First-principles data

[HSE06] La5YSc4Al5SiO23N (space group P1): conventional cell volume = 1008 Å³, number of formula units Z = 2, volume per atom = 12.60 Å³
[r2SCAN] rock-salt indium nitride (space group Fm-3m): conventional cell volume = 100.9 Å³, number of atoms in the cell = 8
[rev-vdW-DF2] TiSnSSe3 (space group Cm): conventional cell volume = 286.4 Å³, number of atoms in the cell = 12
[r2SCAN] vacancy-ordered double perovskite cesium hexabromostannate: conventional cell volume = 1323 Å³, number of formula units Z = 4
[r2SCAN+rVV10] Zr3Sb4 (space group I-43d): conventional cell volume = 665.3 Å³, number of formula units Z = 4, volume per atom = 23.76 Å³
[PBEsol+U+D3] delafossite silver aluminate (space group R-3m): conventional cell volume (hexagonal axes) = 130.5 Å³, number of atoms in the cell = 12, volume per atom = 10.88 Å³
[r2SCAN] CaYO(BO3) (space group Pnma): conventional cell volume (Z = 4) = 359.0 Å³
[vdW-DF3-opt1] niobium digermanide (space group P6222): conventional cell volume (Z = 3) = 144.3 Å³